Computed values

r2SCAN run on AlB12C2 [Cm] finished: ⟨V_Bader⟩(Al) = 3.9 Å3, ⟨V_Bader⟩(B) = 6.8 Å3, ⟨V_Bader⟩(C) = 14.4 Å3
r2SCAN run on AgZn5Al [C2/c] finished: ⟨V_Bader⟩(Ag) = 19.4 Å3, ⟨V_Bader⟩(Zn) = 15.4 Å3, ⟨V_Bader⟩(Al) = 13.6 Å3
r2SCAN run on SrCoNi2 [R-3m] finished: ⟨V_Bader⟩(Sr) = 20.4 Å3, ⟨V_Bader⟩(Co) = 18.1 Å3, ⟨V_Bader⟩(Ni) = 17.9 Å3
r2SCAN run on MnTiNbSe4 [P1] finished: ⟨V_Bader⟩(Mn) = 12.0 Å3, ⟨V_Bader⟩(Ti) = 10.4 Å3, ⟨V_Bader⟩(Nb) = 14.5 Å3, ⟨V_Bader⟩(Se) = 26.8 Å3
r2SCAN run on MoCr3N [Pm-3m] finished: ⟨V_Bader⟩(Mo) = 17.4 Å3, ⟨V_Bader⟩(Cr) = 10.7 Å3, ⟨V_Bader⟩(N) = 8.6 Å3
r2SCAN run on Sr2Mg2Pd [C2/c] finished: ⟨V_Bader⟩(Sr) = 24.5 Å3, ⟨V_Bader⟩(Mg) = 24.7 Å3, ⟨V_Bader⟩(Pd) = 52.4 Å3
r2SCAN+rVV10 run on Rb3K2TlI6 [C2/m] finished: ⟨V_Bader⟩(Rb) = 30.4 Å3, ⟨V_Bader⟩(K) = 23.2 Å3, ⟨V_Bader⟩(Tl) = 34.8 Å3, ⟨V_Bader⟩(I) = 61.7 Å3
r2SCAN run on Y8IrPd2 [C2/m] finished: ⟨V_Bader⟩(Y) = 20.7 Å3, ⟨V_Bader⟩(Ir) = 45.1 Å3, ⟨V_Bader⟩(Pd) = 38.8 Å3
r2SCAN run on ScRh6SiP3 [P-6] finished: ⟨V_Bader⟩(Sc) = 10.6 Å3, ⟨V_Bader⟩(Rh) = 15.4 Å3, ⟨V_Bader⟩(Si) = 9.7 Å3, ⟨V_Bader⟩(P) = 13.9 Å3
r2SCAN run on BaCuP [P-6m2] finished: ⟨V_Bader⟩(Ba) = 25.9 Å3, ⟨V_Bader⟩(Cu) = 17.2 Å3, ⟨V_Bader⟩(P) = 26.7 Å3
r2SCAN run on Th2CuAuAl6 [P4mm] finished: ⟨V_Bader⟩(Th) = 24.1 Å3, ⟨V_Bader⟩(Cu) = 24.3 Å3, ⟨V_Bader⟩(Au) = 33.5 Å3, ⟨V_Bader⟩(Al) = 14.8 Å3
r2SCAN run on Ca2Fe2As2N [C2/m] finished: ⟨V_Bader⟩(Ca) = 13.4 Å3, ⟨V_Bader⟩(Fe) = 12.4 Å3, ⟨V_Bader⟩(As) = 28.7 Å3, ⟨V_Bader⟩(N) = 15.3 Å3
r2SCAN run on La2AuGe3 [Fmmm] finished: ⟨V_Bader⟩(La) = 23.2 Å3, ⟨V_Bader⟩(Au) = 26.7 Å3, ⟨V_Bader⟩(Ge) = 23.1 Å3
r2SCAN+U run on Sr3LaCo2O8 [Cm] finished: ⟨V_Bader⟩(Sr) = 15.8 Å3, ⟨V_Bader⟩(La) = 18.0 Å3, ⟨V_Bader⟩(Co) = 7.0 Å3, ⟨V_Bader⟩(O) = 12.8 Å3
r2SCAN run on Ag4Au4Bi [I4/mmm] finished: ⟨V_Bader⟩(Ag) = 17.0 Å3, ⟨V_Bader⟩(Au) = 19.7 Å3, ⟨V_Bader⟩(Bi) = 22.1 Å3
r2SCAN+rVV10 run on Sb2Te3 [Fdd2] finished: ⟨V_Bader⟩(Sb) = 26.7 Å3, ⟨V_Bader⟩(Te) = 37.9 Å3
r2SCAN+rVV10 run on SrPb3I2Br6 [C2/m] finished: ⟨V_Bader⟩(Sr) = 19.8 Å3, ⟨V_Bader⟩(Pb) = 25.9 Å3, ⟨V_Bader⟩(I) = 51.0 Å3, ⟨V_Bader⟩(Br) = 42.7 Å3
r2SCAN+rVV10 run on MnFeSb6 [C2/m] finished: ⟨V_Bader⟩(Mn) = 13.8 Å3, ⟨V_Bader⟩(Fe) = 13.4 Å3, ⟨V_Bader⟩(Sb) = 28.3 Å3
r2SCAN run on Mg3CuZn2 [Cmmm] finished: ⟨V_Bader⟩(Mg) = 6.2 Å3, ⟨V_Bader⟩(Cu) = 26.9 Å3, ⟨V_Bader⟩(Zn) = 26.9 Å3
r2SCAN+rVV10 run on C16H14F3N3O3 [P-1] finished: ⟨V_Bader⟩(C) = 7.8 Å3, ⟨V_Bader⟩(H) = 5.5 Å3, ⟨V_Bader⟩(O) = 16.4 Å3, ⟨V_Bader⟩(N) = 11.3 Å3, ⟨V_Bader⟩(F) = 14.8 Å3
r2SCAN run on RhPdPtSn [Pmmm] finished: ⟨V_Bader⟩(Rh) = 15.6 Å3, ⟨V_Bader⟩(Pd) = 15.2 Å3, ⟨V_Bader⟩(Pt) = 18.0 Å3, ⟨V_Bader⟩(Sn) = 14.3 Å3
r2SCAN+rVV10 run on C2H5NS [P2_1/c] finished: ⟨V_Bader⟩(C) = 9.4 Å3, ⟨V_Bader⟩(H) = 5.0 Å3, ⟨V_Bader⟩(N) = 16.2 Å3, ⟨V_Bader⟩(S) = 30.2 Å3
r2SCAN run on Pd3Sn2S2 [I2_13] finished: ⟨V_Bader⟩(Pd) = 18.5 Å3, ⟨V_Bader⟩(Sn) = 21.3 Å3, ⟨V_Bader⟩(S) = 20.4 Å3
r2SCAN+rVV10 run on C10H18O6Zn [P2_1/c] finished: ⟨V_Bader⟩(Zn) = 8.6 Å3, ⟨V_Bader⟩(H) = 5.4 Å3, ⟨V_Bader⟩(C) = 9.1 Å3, ⟨V_Bader⟩(O) = 16.4 Å3